Al3 B1 Be2 S8 [P-4] by HSE06, on the structure from r²SCAN → ion-clamped dielectric constant from the HSE06 hybrid functional 4.81